{"formula": "MgTiO3", "sg": "R32", "case": "R32 order with 75% unlike pairs", "xc": "WC", "remark": "doubtful: it includes the strain energy of another functional's geometry", "E_rel (reference: R-3 ordering, 25% unlike pairs) [meV per atom]": 59.00}